Computed values

Tm2CaTe4(1 1 1) surface (space group P2/m) by r2SCAN+rVV10 (remark: 4f levels left out) => surface ionization potential (IP) 5.2 eV
tetragonal strontium magnesium tungstate(1 0 1) surface, outermost layer a half layer of Mg, subsurface O, from the bulk band edges by DFT (r2SCAN) => surface ionization potential (IP) 4.6 eV
pyrochlore yttrium ruthenate(1 1 0) surface, outermost layer a half layer of YRu, subsurface 2 O, from the bulk band edges by DFT (r2SCAN) => surface ionization potential (IP) 4.3 eV
chalcopyrite ZnSnN2 (space group I-42d), (101) surface, ending in half a plane of N over Zn, N and Sn, from the bulk band edges by DFT (r2SCAN) => surface ionization potential (IP) 6.1 eV
Fe2B2O5 (iron pyroborate) (space group P-1), (1 0 -1) surface plane, outermost layer O, subsurface Fe, B and 2 O, from the bulk band edges by hybrid DFT (HSE06) => surface ionization potential (IP) 5.2 eV
K2AuSb (space group Cmcm), (100) surface, ending in K over AuSb, from the bulk band edges by hybrid DFT (HSE06) => surface ionization potential (IP) 2.2 eV
Ag3SbSe2S2 (space group C2), (100) surface, ending in Ag over Se, from the bulk band edges by r2SCAN+rVV10 => surface ionization potential (IP) 5.5 eV
BaAl2Te4 (space group P4/nbm), (100) surface, 12.7 Å film by DFT-PBEsol => surface ionization potential (IP) 5.4 eV
Cu2BiYO2S2(1 0 0) surface (space group P4mm), outermost layer BiCuOS, subsurface YCuOS, from the bulk band edges by hybrid DFT (HSE06) => surface ionization potential (IP) 5.1 eV
V2MnAg2SrO8(0 0 1) surface (space group C2/c), outermost layer a half layer of SrO2, subsurface V, from the bulk band edges by r2SCAN+U => surface ionization potential (IP) 4.7 eV
Mn13Ge2I24(0001) surface (space group P-31c) by r2SCAN+U+rVV10 => surface ionization potential (IP) 5.5 eV
Hg2Cd3Se5(11-20) surface (space group R3m), 6.5 Å thick layer by DFT (r2SCAN) => surface ionization potential (IP) 5.7 eV